Calculated properties

Calculations on a Cl_S center in HfP2S6 [Fdd2, No. 43] (16b site (0.01, 0.27, 0.33)) with DD-RSH-CAM yield a transition level above valence band (+1/-1) of 1.95 eV and a transition level below conduction band (+1/-1) of 2.06 eV.